Q: What does r2SCAN+rVV10 give for C9H13N3O3 (P-1)?
A: The cell volume is 472.1 Å³ and the number of formula units Z is 2.